formula & space group & functional & result \\
\hline
CaRu$_2$P$_2$ & I4/mmm & PET-OMAD-S (machine-learned potential) & arithmetic mean of the Voigt and Reuss shear moduli 80.64 GPa; VRH-averaged elastic modulus E 195.5 GPa; elastic stiffness constant C$_{11}$ 285.3 GPa; elastic stiffness constant C$_{12}$ 101.1 GPa; elastic stiffness constant C$_{13}$ 62.82 GPa; elastic stiffness constant C$_{33}$ 114.4 GPa \\
ordered Hf$_3$Sn$_{0.5}$Si$_{0.5}$O$_8$ & C2/m & SevenNet-0 (machine-learned potential) & arithmetic mean of the Voigt and Reuss shear moduli 92.92 GPa; VRH-averaged elastic modulus E 242.2 GPa; frequency of the highest optical mode at Γ in the computed cell 785.0 cm⁻¹; alloy formation enthalpy from the C2/m parent compounds Hf$_3$SiO$_8$ and Hf$_3$SnO$_8$ 19.45 meV atom⁻¹; Voigt-Reuss-Hill Poisson ratio ν$_{VRH}$ 0.303; longitudinal sound speed in the polycrystalline material 6.250 km s⁻¹ \\
Y$_2$ZnCu & Fm-3m & PBE & arithmetic mean of the Voigt and Reuss shear moduli 32.02 GPa; VRH-averaged elastic modulus E 82.71 GPa; frequency of the highest optical mode at Γ in the computed cell 155.6 cm⁻¹; Voigt-Reuss-Hill Poisson ratio ν$_{VRH}$ 0.292; longitudinal sound speed in the polycrystalline material 4.331 km s⁻¹; v$_t$ (polycrystal) 2.349 km s⁻¹ \\
ordered InP$_{0.5}$Sb$_{0.5}$ & P-4m2 & PET-OMAD-S (machine-learned potential) & arithmetic mean of the Voigt and Reuss shear moduli 22.97 GPa; VRH-averaged elastic modulus E 59.95 GPa; elastic stiffness constant C$_{11}$ 90.04 GPa; elastic stiffness constant C$_{12}$ 23.18 GPa; elastic stiffness constant C$_{13}$ 40.52 GPa; elastic stiffness constant C$_{33}$ 72.13 GPa \\
Mg$_2$Mn$_2$N & P4/mmm & PET-OMat-S (machine-learned potential) & arithmetic mean of the Voigt and Reuss shear moduli 46.88 GPa; VRH-averaged elastic modulus E 113.0 GPa; Voigt-Reuss-Hill Poisson ratio ν$_{VRH}$ 0.205; longitudinal sound speed in the polycrystalline material 5.592 km s⁻¹; v$_t$ (polycrystal) 3.406 km s⁻¹; Debye temperature from elastic constants 462.8 K \\
ordered Cs$_{0.75}$Rb$_{0.25}$F & Pm-3m & PBEsol & arithmetic mean of the Voigt and Reuss shear moduli 11.57 GPa; VRH-averaged elastic modulus E 30.29 GPa; frequency of the highest optical mode at Γ in the computed cell 148.9 cm⁻¹; alloy formation enthalpy from the Fm-3m parent compounds CsF and RbF 9.693 meV atom⁻¹; Voigt-Reuss-Hill Poisson ratio ν$_{VRH}$ 0.309; longitudinal sound speed in the polycrystalline material 3.031 km s⁻¹ \\
ScBi2AlO6 & R3 & SevenNet-l3i5 (machine-learned potential) & arithmetic mean of the Voigt and Reuss shear moduli 50.19 GPa; VRH-averaged elastic modulus E 134.4 GPa; elastic stiffness constant C$_{11}$ 239.2 GPa; elastic stiffness constant C$_{12}$ 133.1 GPa; elastic stiffness constant C$_{13}$ 99.25 GPa; elastic stiffness constant C$_{33}$ 158.1 GPa \\
MoSTe & F-43m & PET-OMAD-S (machine-learned potential) & arithmetic mean of the Voigt and Reuss shear moduli 15.62 GPa; VRH-averaged elastic modulus E 43.27 GPa; elastic stiffness constant C$_{11}$ 77.28 GPa; elastic stiffness constant C$_{12}$ 55.33 GPa; elastic stiffness constant C$_{44}$ 19.80 GPa; Voigt-Reuss-Hill Poisson ratio ν$_{VRH}$ 0.385 \\